Computed values

spinel Fe₂GeO₄ by r²SCAN0 (remark: in its own antiferromagnetic order) -> total spin moment 0.00 μB per formula unit
VMoAu (space group C2/m) by r2SCAN -> net magnetic moment 0.00 μB/formula unit
CsY7Bi2Te6 (space group R-3m) by r²SCAN+rVV10 -> total magnetic moment per formula unit 0.00 μ_B
BaZn2Ga2N4 (space group Cm) by r²SCANh -> total magnetic moment 0.00 μB/formula unit